cassiterite (SnO2), complex of an Al atom occupying a Sn lattice site and a Zn atom occupying a Sn lattice site / hybrid DFT (HSE06) (remark: shallow levels aren't counted) / lowest stable charge -3 e
monoclinic ZrO2 (P21/c), complex of a La atom occupying a Zr lattice site and a Sc atom occupying a Zr lattice site / hybrid DFT (HSE06) (remark: shallow levels aren't counted) / lowest stable charge -2 e
CaF2 (Fm-3m), complex of an O atom occupying a F lattice site and an Y atom occupying a Ca lattice site / hybrid DFT (HSE06) (remark: the host may rearrange around O_F–Y_Ca(-2); shallow levels aren't counted) / lowest stable charge -2 e
wurtzite BeO (P63mc), F on O's site / hybrid DFT (HSE06) (remark: some electrons of F_O(-3) may be the host's own; shallow levels aren't counted) / lowest stable charge -3 e